Simulation summary

## La3YO4Br2I2 (I4mm)
r²SCAN+D3(BJ)-ATM results
cell volume: 569.9 Å³
number of atoms in the cell: 24
volume per atom: 23.75 Å³

## Hf2NiZn3 (Pmm2)
DFT (r2SCAN) results
unit-cell volume: 95.46 Å³
number of formula units Z: 1
volume per atom: 15.91 Å³

## Al4NAsBiSb (Pm)
DFT (r2SCAN) results
unit cell volume: 382.7 Å³
number of formula units Z: 2
volume per atom: 23.92 Å³

## Cs2S (P6_3/mmc)
DFT (LDA) results
unit cell volume: 204.8 Å³
number of formula units Z: 2

## Ga2AlN2P (P3m1)
MACE-MPA-0 (machine-learned potential) results
unit cell volume: 166.8 Å³
number of formula units Z: 2

## LiCaAlN2 (P2_1/c)
DFT (r2SCAN) results
volume of the unit cell (Z = 4): 227.6 Å³

## orthorhombic PdSe2
rVV10 results
unit cell volume: 268.7 Å³
number of formula units Z: 4

## AgBaLaTe3 (Cmcm)
DFT-PBE results
conventional cell volume (Z = 4): 841.9 Å³

## TlCrTeO6 (P-31c)
r²SCAN+U results
conventional cell volume: 216.9 Å³
number of atoms in the cell: 18

## YLiO2 (R-3m)
DFT (r2SCAN) results
unit cell volume (hexagonal axes): 180.5 Å³
number of atoms in the cell: 12

## La3Ni2Sn7 (Cmmm)
DFT-PBEsol results
cell volume V (24 atoms): 574.9 Å³

## TeS2 (P-3m1)
rev-vdW-DF2 results
conventional cell volume: 72.73 Å³
number of formula units Z: 1

## Ca2Cu5Co4AuGe4O24 (P222)
DFT (r2SCAN) results
conventional cell volume: 372.8 Å³
number of atoms in the cell: 40

## C6H6ClN (P2_1/m)
PET-OMat-S+D3(BJ) (machine-learned potential) results
volume of the unit cell: 311.1 Å³
number of atoms in the cell: 28
volume per atom: 11.11 Å³

## RbPuO4 (P21/c)
r²SCAN+U results
cell volume: 406.6 Å³
number of formula units Z: 4

## CrFeNi2 (P4/mmm)
DFT (r2SCAN) results
cell volume V: 45.68 Å³
number of atoms in the cell: 4
volume per atom: 11.42 Å³

## SnSi3 (Fmm2)
DFT-PBEsol results
unit cell volume: 392.4 Å³
number of formula units Z: 4

## Ba2Rh2Zn (Immm)
DFT (r2SCAN) results
cell volume V: 246.7 Å³
number of atoms in the cell: 10

## Sn3InO (Pm-3m)
hybrid DFT (HSE06) results
volume of the conventional unit cell (5 atoms): 114.7 Å³
volume per atom: 22.94 Å³

## YCo3Ti2N4 (Amm2)
DFT (r2SCAN) results
volume of the conventional unit cell: 1766 Å³
number of atoms in the cell: 160
volume per atom: 11.04 Å³

## Hf3N2 (Immm)
DFT (r2SCAN) results
unit cell volume: 139.4 Å³
number of atoms in the cell: 10

## K8Ni2Mo3O16 (C2)
r²SCAN+U results
volume of the conventional unit cell: 1119 Å³
number of formula units Z: 2
volume per atom: 19.30 Å³

## RaAg2SiSe4 (I222)
hybrid DFT (HSE06) results
unit cell volume (16 atoms): 439.5 Å³

## AsScSe2Te (R3m)
r²SCAN+D3(BJ) results
unit cell volume (hexagonal axes, Z = 3): 372.8 Å³
volume per atom: 24.85 Å³

## LuAsSb (P4/nmm)
HSE12s+SOC results
unit cell volume: 145.0 Å³
number of atoms in the cell: 6
volume per atom: 24.17 Å³

## MoMnP (Pnma)
DFT (r2SCAN) results
unit cell volume (12 atoms): 173.6 Å³

## HfMoCN (P-6)
DFT (r2SCAN) results
cell volume V (Z = 3): 142.6 Å³

## Ba3CdF8 (Pm)
DFT-PBE results
unit cell volume: 214.5 Å³
number of formula units Z: 1

## MgZn3O4 (Cm)
SevenNet-l3i5+D3(BJ) (machine-learned potential) results
cell volume: 193.4 Å³
number of atoms in the cell: 16
volume per atom: 12.09 Å³

## Ti4CrFe2Cu (R3m)
SevenNet-0 (machine-learned potential) results
unit-cell volume (hexagonal axes): 322.9 Å³
number of formula units Z: 3

## BaSr2Cl6 (P-6)
DFT (r2SCAN) results
unit cell volume (Z = 1): 240.3 Å³

## Na3SH (Pm-3m)
DFT (LDA) results
unit cell volume (Z = 1): 79.89 Å³
volume per atom: 15.98 Å³